DFT results

| crystal | symmetry | method | share of the positive part of the expansion at 300 K that modes with a negative Grüneisen parameter cancel, by HSE06 [%] |
|---|---|---|---|
| Hf2 O6 Rb1 Y1 | P21/c | first-order quasi-harmonic phonons in HSE06 (with r²SCAN's k-mesh correction) | 0.00 |